Calculated properties

Crystal & Symmetry & Method & Formation energy [eV per atom] \\
\hline
YTaN2 & R-3m & SG4 & -1.50 \\
Al2Y3La & Pmc21, No. 26 & r²SCAN & -0.31 \\